Computed values

CO2 (Pbcn) / PET-OMat-S (machine-learned potential) (remark: doubtful: it includes the strain energy of another functional's geometry) / relative total energy (Cmce phase taken as zero): 0.130 meV/atom